| Crystal | Space group | Functional | Remark | Total magnetization per formula unit [μ_B] |
|---|---|---|---|---|
| KRu2Si2 | I4/mmm | PBE | - | 0.00 |
| Fe₂CoNiB₂ | Fmm2 | revPBE | another spin order may be lower | 5.14 |
| SrNi₄B | P6/mmm | r2SCAN | - | 0.00 |
| ThNCl | P4/nmm | HSE06 | - | 0.00 |
| Gd₂OsIrP₂O₂ | P4̄m2 | r2SCAN | - | 0.00 |
| FeCoP₂O₈ | P2₁/m | PBE+U | other calculations of this phase find no net moment | 1.00 |
| Zr₃₀NiIn₄CBi₁₈ | P31m | r2SCAN | - | 0.00 |
| TaRuPt₄ | F4̄3m | LDA | doubtful: the run may have ended in a false, metastable or unconverged electronic or spin state | 0.00 |
| NpOs₂Si₂ | I4/mmm | rMS-RPBEl | - | 3.06 |
| Nb₂Se₂S | P2₁/m | r2SCAN | the magnetic order is undecided | 0.09 |
| RhAsS | Pmn2₁ | r2SCAN | - | 0.00 |
| ZrMnZn₂Cu₂ | Imm2 | r2SCAN | another spin order may be lower | 3.00 |
| TlInS₂-III | - | r2SCAN | - | 0.00 |
| Nb₂MnPd₉ | P4/mmm | r2SCAN | - | 0.00 |
| BaSr₃In₅Ga₃Ge₁₅ | R3 | r²SCAN+rVV10 | - | 0.00 |
| HgBeF₄ | P2₁/c | r2SCAN | - | 0.00 |
| MgBeSiO₄ | I4̄ | r2SCAN | - | 0.00 |
| Nb₂VMn₃ | R3̄m | r2SCAN | - | 4.05 |
| Ca₃Ta₄O₁₂F₂ | R3̄m | HSE06 | - | 0.00 |
| TiTaSi | Fddd | r2SCAN | - | 0.00 |
| Cu4WO5 | I-4 | r²SCAN+U+rVV10 | - | 0.00 |
| Co₃O₄ | Cmmm | r²SCAN+U+rVV10 | - | 0.00 |
| Co₆SiGe | Fm3̄m | HSE12s | another spin order may be lower | 10.10 |